Computed values

trigonal In3GaAl2N6 in P3m1, #156 by DFT (r2SCAN) -> cell volume (12 atoms) 157.6 Å³, volume per atom 13.13 Å³
monoclinic Cs6Sb2Se7 in P2_1, #4 by HSE06+D3 -> cell volume (Z = 2) 1187 Å³, volume per atom 39.56 Å³
rhombohedral Na2Mn3VO8 in R-3m, #166 by PET-OMat-S (machine-learned potential) -> cell volume (hexagonal axes, Z = 3) 496.2 Å³
tetragonal TiWRu3Co3 in P-4m2, #115 by DFT (PBEsol) -> cell volume (Z = 1) 100.1 Å³
orthorhombic tellurium dioxide in Fdd2, #43 by hybrid DFT (HSE06) -> cell volume (Z = 8) 393.4 Å³
hexagonal Na4ZnPCl3 in P6_3/mmc, #194 by r2SCAN+rVV10 -> cell volume 379.4 Å³, number of formula units Z 2
monoclinic titanium trisulfide in P2_1/m, #11 by rVV10 -> cell volume 152.6 Å³, number of formula units Z 2
Sn2GeSi in P-6m2 by HSE12s -> cell volume (8 atoms) 222.4 Å³
tetragonal LaZnPO in P4/nmm, #129 by PET-OMAD-S (machine-learned potential) -> cell volume (8 atoms) 140.0 Å³, volume per atom 17.50 Å³
Ga3CrO6 in I-4m2 by r2SCAN+U -> cell volume 840.8 Å³, number of atoms in the cell 80, volume per atom 10.51 Å³
trigonal In2Ga2STe3 in P3m1, #156 by rev-vdW-DF2 -> cell volume 248.1 Å³, number of formula units Z 1
monoclinic AgGeSiP3 in Cm, #8 by DFT (r2SCAN) -> cell volume (12 atoms) 241.2 Å³, volume per atom 20.10 Å³